Task: estimate the r2SCAN + SOC result for La3MgFe8 (R3m).
Answer: theoretical maximum energy product 172 kJ/m³ and spin part of the magnetisation 0.98 T